{"compound": "IrSiTe", "space_group": "#14", "method": "AM05", "unit cell volume (12 atoms) [Å³]": 228.0, "volume per atom [Å³]": 19.00}
{"compound": "CoTe₂ (cobalt ditelluride)", "space_group": "#164", "method": "r2SCAN+rVV10", "volume of the unit cell [Å³]": 67.56, "number of formula units Z": 1}
{"compound": "delafossite-type copper tantalum nitride", "method": "r2SCAN+rVV10", "volume of the conventional unit cell (hexagonal axes) [Å³]": 147.4, "number of atoms in the cell": 12}
{"compound": "Fe₂Al₃Ga", "space_group": "#5", "method": "DFT-PBEsol", "unit-cell volume [Å³]": 152.5, "number of formula units Z": 2}
{"compound": "monoclinic zirconia", "space_group": "#14", "method": "DFT-r2SCAN", "volume of the conventional unit cell [Å³]": 141.7, "number of atoms in the cell": 12, "volume per atom [Å³]": 11.81}
{"compound": "Er5P4Se", "space_group": "R-3m", "method": "DFT-r2SCAN", "cell volume V (hexagonal axes, Z = 3) [Å³]": 666.3}
{"compound": "HfSe2", "space_group": "I-42d", "method": "DFT-PBE", "unit cell volume (Z = 4) [Å³]": 428.5, "volume per atom [Å³]": 35.71}
{"compound": "Li3Al2", "space_group": "R-3m", "method": "DFT-r2SCAN", "unit cell volume (hexagonal axes, Z = 3) [Å³]": 242.7}
{"compound": "InGa₂AlO₆", "space_group": "#2", "method": "r2SCAN+rVV10", "unit cell volume (20 atoms) [Å³]": 218.0, "volume per atom [Å³]": 10.90}
{"compound": "brownmillerite Sr₂In₂O₅", "space_group": "#46", "method": "DFT-r2SCAN", "volume of the unit cell (36 atoms) [Å³]": 561.6}
{"compound": "epsilon-Ag₃Sn", "method": "DFT-r2SCAN", "unit cell volume (Z = 2) [Å³]": 150.6}
{"compound": "Hf2TaC3", "space_group": "I4/mmm", "method": "PET-MAD-S 1.6 (machine-learned potential)", "unit-cell volume (12 atoms) [Å³]": 143.4}